compound; space group; case; functional; remark; linear specific heat coefficient γ [mJ/(mol K²)]; lab value
Al₂Co₃; R3̄m; uniaxial strain ε = +0.8% along [0001]; PBEsol+DMFT; -; 47.955; -
InCuCo; I4mm; pressurized to 8 GPa; PBEsol+DMFT; -; 5.316; -
CuNbTe₂; P2₁/m; -; PBEsol+DMFT; -; 4.028; -
RhIr₂(0 0 1) slab; I4/mmm; film 11.4 angstroms in thickness; PBEsol+DMFT; -; 8.025; -
W₇Mo₂; P3̄m1; -; PBEsol+DMFT; -; 10.512; -
SrRh3Sn2; P6mm; -; PBEsol+DMFT; -; 4.596; -
L10 NiPt; P4/mmm; -; PBEsol+DMFT; -; 14.148; Pt0.5Ni0.5 (alloy, disordered fcc, Fm-3m): Sommerfeld coefficient 12.81 mJ/(mol K²) (polycrystal, disordered, low-temperature specific heat)
IrCo; P3m1; -; PBEsol+DMFT; -; 19.994; -
Cr3Ge; Fm-3m; -; PBEsol+DMFT; -; 15.996; -
Zn₆CuFe; P4/mmm; -; PBEsol+DMFT; not the ground state; 82.56; -
NiTeS₂(112̄0) slab; R3̄m; film 3.4 angstroms in thickness; PBEsol+DMFT; -; 5.384; -
MnP-type VS; -; biaxial ε∥ = +0.5%, (001) plane; PBEsol+DMFT; -; 7.076; -